Calculated properties

MoB/β-Ga2O3(001) interface by r²SCAN → γ_int 2.19 J/m²
Zn3WN4 (space group Pmn21) by r²SCAN → thermal pressure coefficient along the a axis at 300 K 2.6 MPa/K, ∂Pb/∂T at constant strain at 300 K 2.6 MPa/K, thermal pressure coefficient along the c axis at 300 K 2.4 MPa/K